Within HSE06 hybrid DFT, hexagonal ScRbS<sub>2</sub> (space group P6<sub>3</sub>/mmc) is found to have a heat of formation of -1.93 eV atom⁻¹.

rhombohedral Ga<sub>5</sub>N<sub>2</sub>AsSb<sub>2</sub> (space group R3m) was studied in r2SCAN meta-GGA, where its heat of formation equals 0.05 eV atom⁻¹.

cubic Zr<sub>4</sub>ON<sub>3</sub> (space group Pm-3m) was studied in r2SCAN meta-GGA, where its heat of formation equals -2.08 eV atom⁻¹.

monoclinic chromic chloride was studied in r2SCANh, where its heat of formation equals -1.58 eV atom⁻¹. In the lab, it shows a formation enthalpy of -570.3 kJ/mol, or -1.478 eV/atom (monoclinic, 298 K).